First-principles data

r2SCAN with spin–orbit coupling predicts that RhNiCoV in Pmmm, orthorhombic has an orbital moments (spins along a, V) of -0.009 μB, an orbital moments (spins along a, Co) of 0.057 μB, an orbital moments (spins along a, Ni) of 0.014 μB, an orbital moments (spins along b, V) of -0.016 μB and an orbital moments (spins along b, Co) of 0.061 μB.

r2SCAN with spin–orbit coupling predicts that KCrS₂O₈ in P3̄, trigonal has an orbital moments (spins along c, Cr) of -0.028 μB and an orbital moments (spins along a, Cr) of -0.028 μB.

r2SCAN with spin–orbit coupling predicts that Al₂Fe₇Sc₃ in R3̄m, rhombohedral has an orbital moments (spins along c, Al) of 0.001 μB.

r2SCAN with spin–orbit coupling predicts that VMo3Cr4 in Pmmm has an orbital moments (spins along c, V) of -0.020 μB and an orbital moments (spins along a, V) of -0.020 μB.

r2SCAN with spin–orbit coupling predicts that Zn₂CuNi₉ in P4/mmm, tetragonal has an orbital moments (spins along c, Cu) of 0.004 μB and an orbital moments (spins along a, Cu) of 0.005 μB.

r2SCAN with spin–orbit coupling predicts that Fe₂TaTi in Fm3̄m, cubic has an orbital moments (spins along a, Ti) of -0.035 μB, an orbital moments (spins along a, Ta) of -0.007 μB and an orbital moments (spins along a, Fe) of 0.029 μB.

r2SCAN with spin–orbit coupling predicts that HgNaRb₂F₆ in I4/mmm, tetragonal has an orbital moments (spins along c, Hg) of 0.236 μB and an orbital moments (spins along a, Hg) of 0.079 μB.

r2SCAN with spin–orbit coupling predicts that FeMgCuF₆ in P4₂nm, tetragonal has an orbital moments (spins along c, Cu) of 0.072 μB, an orbital moments (spins along c, Fe) of 0.039 μB, an orbital moments (spins along a, Cu) of 0.043 μB and an orbital moments (spins along a, Fe) of 0.036 μB.

r2SCAN with spin–orbit coupling predicts that Ti3Mn3SiAs2 in P-62m has an orbital moments (spins along a, Ti) of -0.011 μB.

r2SCAN with spin–orbit coupling gives CrRu₂Sb in Fm3̄m, cubic an orbital moments (spins along [1 1 −1], Ru) of -0.011 μB.

r2SCAN with spin–orbit coupling gives TiInCs₂I₆ in C2/m, monoclinic an orbital moments (spins along [0.77 0.01 1], Ti) of -0.010 μB and an orbital moments (spins along [−0.42 0 1], Ti) of 0.000 μB.

r2SCAN with spin–orbit coupling predicts that Co₂SrP₂N in I4/mmm, tetragonal has an orbital moments (spins along a, Co) of 0.001 μB.

r2SCAN with spin–orbit coupling gives NiCrB₃ in Cmcm, orthorhombic an orbital moments (spins along c, Cr) of -0.017 μB, an orbital moments (spins along c, Ni) of 0.007 μB and an orbital moments (spins along a, Ni) of 0.005 μB.

r2SCAN with spin–orbit coupling predicts that IrVTi₂ in P4/mmm, tetragonal has an orbital moments (spins along c, Ti) of -0.007 μB, an orbital moments (spins along c, V) of -0.003 μB, an orbital moments (spins along a, Ti) of -0.002 μB, an orbital moments (spins along a, V) of -0.010 μB and an orbital moments (spins along a, Ir) of -0.002 μB.

r2SCAN with spin–orbit coupling gives Co₃MoHf₂ in P6₃/mmc, hexagonal an orbital moments (spins along [120], Mo) of -0.004 μB and an orbital moments (spins along [120], Co) of 0.080 μB.

r2SCAN with spin–orbit coupling gives La3Co4Ge4 in I-43m an orbital moments (spins along a, La) of -0.004 μB and an orbital moments (spins along a, Co) of 0.042 μB.

r2SCAN with spin–orbit coupling predicts that Ga₂CoFe₄ in R3̄m, rhombohedral has an orbital moments (spins along c, Co) of 0.050 μB and an orbital moments (spins along a, Co) of 0.080 μB.

r2SCAN with spin–orbit coupling gives C8H4CuN2O4 in Pnma an orbital moments (spins along b, Cu) of 0.022 μB and an orbital moments (spins along c, Cu) of 0.030 μB.

r2SCAN with spin–orbit coupling gives RhFe₄Y₂B₄ in Fmmm, orthorhombic an orbital moments (spins along c, Y) of -0.001 μB, an orbital moments (spins along c, Rh) of 0.011 μB, an orbital moments (spins along b, Y) of -0.003 μB and an orbital moments (spins along b, Rh) of 0.008 μB.

r2SCAN with spin–orbit coupling gives AlCo₂La₂C in Immm, orthorhombic an orbital moments (spins along b, Co) of 0.040 μB.

r2SCAN with spin–orbit coupling predicts that Ni₆CoHf₂ in C2/m, monoclinic has an orbital moments (spins along [0.31 0 1], Hf) of -0.003 μB, an orbital moments (spins along [0.31 0 1], Co) of 0.076 μB and an orbital moments (spins along b, Co) of 0.087 μB.

r2SCAN with spin–orbit coupling predicts that NiCo₂Fe₆Y₃ in R3̄m, rhombohedral has an orbital moments (spins along c, Co) of 0.096 μB, an orbital moments (spins along c, Ni) of 0.051 μB, an orbital moments (spins along a, Co) of 0.067 μB and an orbital moments (spins along a, Ni) of 0.055 μB.

r2SCAN with spin–orbit coupling predicts that AlInCo₂Fe₂Ti₂ in P4̄m2, tetragonal has an orbital moments (spins along c, Fe) of 0.047 μB, an orbital moments (spins along c, Co) of 0.044 μB and an orbital moments (spins along a, Co) of 0.044 μB.

r2SCAN with spin–orbit coupling predicts that RhCoFeV in I4̄m2, tetragonal has an orbital moments (spins along a, Co) of 0.071 μB.

r2SCAN with spin–orbit coupling predicts that VIn₂F₄ in I4/mmm, tetragonal has an orbital moments (spins along c, V) of -0.024 μB and an orbital moments (spins along [1 −1 0], V) of -0.024 μB.

r2SCAN with spin–orbit coupling gives antiperovskite Co₃MgC an orbital moments (spins along c, C) of -0.003 μB, an orbital moments (spins along a, Co) of 0.049 μB and an orbital moments (spins along a, C) of 0.000 μB.

r2SCAN with spin–orbit coupling predicts that AuNiV₄C₂ in P6̄m2, hexagonal has an orbital moments (spins along c, Ni) of 0.015 μB.

r2SCAN with spin–orbit coupling predicts that Ca3Fe4Ga4 in I-43m has an orbital moments (spins along a, Fe) of 0.047 μB.

r2SCAN with spin–orbit coupling predicts that Ru₃FeLa₂ in R3̄m, rhombohedral has an orbital moments (spins along c, Fe) of 0.054 μB, an orbital moments (spins along a, La) of -0.002 μB and an orbital moments (spins along a, Fe) of 0.068 μB.

r2SCAN with spin–orbit coupling predicts that In₅CrZr in P4/mmm, tetragonal has an orbital moments (spins along c, Cr) of -0.033 μB.

r2SCAN with spin–orbit coupling predicts that CuRhNi₆ in Fmmm, orthorhombic has an orbital moments (spins along c, Cu) of 0.003 μB.

r2SCAN with spin–orbit coupling predicts that Pd₃Ni₂La in P6/mmm, hexagonal has an orbital moments (spins along c, Ni) of 0.038 μB, an orbital moments (spins along a, La) of -0.003 μB and an orbital moments (spins along a, Ni) of 0.050 μB.